Calculated properties

Task: estimate the PBEsol, quasi-harmonic to first order, at constant pressure, with the electrons' part, if any result for Zr3C2 (space group R-3c, #167).
Answer: constant-pressure heat capacity at 300 K calculated with PBEsol 104.0 J/(mol K)

Task: estimate the PBEsol, quasi-harmonic to first order, at constant pressure, with the electrons' part, if any result for Heusler HoPd2Pb.
Answer: constant-pressure heat capacity at 300 K calculated with PBEsol 104.8 J/(mol K)

Task: estimate the PBEsol, quasi-harmonic to first order, at constant pressure, with the electrons' part, if any result for YZn4Al4P8 (space group P3m1, #156).
Answer: constant-pressure heat capacity at 300 K calculated with PBEsol 374 J/(mol K)

Task: estimate the PBEsol, quasi-harmonic to first order, at constant pressure, with the electrons' part, if any result for CeCo6Ni6B6 (space group R-3m).
Answer: constant-pressure heat capacity at 300 K calculated with PBEsol 399 J/(mol K)

Q: What does PBEsol, quasi-harmonic to first order, at constant pressure, with the electrons' part, if any give for CdTl3Bi (space group I4mm, #107)?
A: The constant-pressure heat capacity at 300 K calculated with PBEsol is 132.5 J/(mol K).

Task: estimate the PBEsol, quasi-harmonic to first order, at constant pressure result for LaAg(CO3)2 (space group R3, #146).
Answer: constant-pressure heat capacity at 300 K calculated with PBEsol 170 J/(mol K)

Task: estimate the PBEsol, quasi-harmonic to first order, at constant pressure, with the electrons' part, if any result for SmPaC2 (space group R-3m, #166).
Answer: constant-pressure heat capacity at 300 K calculated with PBEsol 89.6 J/(mol K)

Q: What does PBEsol, quasi-harmonic to first order, at constant pressure give for silica (SiO2) (space group I-42d, #122)?
A: The constant-pressure heat capacity at 300 K calculated with PBEsol is 45.6 J/(mol K).
In the lab, SiO2 (α-quartz, P3121) shows a heat capacity of 44.7 J/(mol K) (293 K).

Q: What does PBEsol, quasi-harmonic to first order, at constant pressure, with the electrons' part, if any give for NdRuSi3 (space group I4mm, #107)?
A: The constant-pressure heat capacity at 300 K calculated with PBEsol is 114.0 J/(mol K).

Q: What does PBEsol, quasi-harmonic to first order, at constant pressure, with the electrons' part, if any give for ErTl (space group Pm-3m, #221)?
A: The constant-pressure heat capacity at 300 K calculated with PBEsol is 51.8 J/(mol K).

Task: estimate the PBEsol, quasi-harmonic to first order, at constant pressure, with the electrons' part, if any result for YRu4P12 (space group Im-3).
Answer: constant-pressure heat capacity at 300 K calculated with PBEsol 364 J/(mol K)

Task: estimate the PBEsol, quasi-harmonic to first order, at constant pressure result for NbH2 (space group P63mc).
Answer: constant-pressure heat capacity at 300 K calculated with PBEsol 31.5 J/(mol K)

Q: What does PBEsol, quasi-harmonic to first order, at constant pressure give for tantalum phosphide (TaP) (space group I4_1md, #109)?
A: The constant-pressure heat capacity at 300 K calculated with PBEsol is 43.6 J/(mol K).

Task: estimate the PBEsol, quasi-harmonic to first order, at constant pressure, with the electrons' part, if any result for YZrSb (space group I4/mmm, #139).
Answer: constant-pressure heat capacity at 300 K calculated with PBEsol 74.7 J/(mol K)

Task: estimate the PBEsol, quasi-harmonic to first order, at constant pressure, with the electrons' part, if any result for trinickel boride (Ni3B) (space group Pnma, #62).
Answer: constant-pressure heat capacity at 300 K calculated with PBEsol 86.8 J/(mol K)
When it is measured, the heat capacity is 89.6 J/(mol K) (298 K).

Q: What does PBEsol, quasi-harmonic to first order, at constant pressure, with the electrons' part, if any give for Ga2Al7 (space group Cmmm)?
A: The constant-pressure heat capacity at 300 K calculated with PBEsol is 220.5 J/(mol K).

Task: estimate the PBEsol, quasi-harmonic to first order, at constant pressure, with the electrons' part, if any result for LiCu2Zn3 (space group P-3m1, #164).
Answer: constant-pressure heat capacity at 300 K calculated with PBEsol 144.0 J/(mol K)

Q: What does PBEsol, quasi-harmonic to first order, at constant pressure give for Li2LaPd2 (space group I4/mmm, #139)?
A: The constant-pressure heat capacity at 300 K calculated with PBEsol is 119.0 J/(mol K).

Task: estimate the PBEsol, quasi-harmonic to first order, at constant pressure, with the electrons' part, if any result for La2CdAl3 (space group R-3m, #166).
Answer: constant-pressure heat capacity at 300 K calculated with PBEsol 147.0 J/(mol K)

Q: What does PBEsol, quasi-harmonic to first order, at constant pressure, with the electrons' part, if any give for Ga3Si5P2 (space group I-4m2, #119)?
A: The constant-pressure heat capacity at 300 K calculated with PBEsol is 215 J/(mol K).

Task: estimate the PBEsol, quasi-harmonic to first order, at constant pressure, with the electrons' part, if any result for CaB2C6 (space group P6/mmm).
Answer: constant-pressure heat capacity at 300 K calculated with PBEsol 101.7 J/(mol K)

Q: What does PBEsol, quasi-harmonic to first order, at constant pressure give for Th3NbInSn4 (space group Cmcm, #63)?
A: The constant-pressure heat capacity at 300 K calculated with PBEsol is 225.0 J/(mol K).

Task: estimate the PBEsol, quasi-harmonic to first order, at constant pressure, with the electrons' part, if any result for Y2Zn17 (space group R-3m, #166).
Answer: constant-pressure heat capacity at 300 K calculated with PBEsol 473 J/(mol K)

Q: What does PBEsol, quasi-harmonic to first order, at constant pressure give for tantalum dihydride (TaH2) (space group Fm-3m, #225)?
A: The constant-pressure heat capacity at 300 K calculated with PBEsol is 30.0 J/(mol K).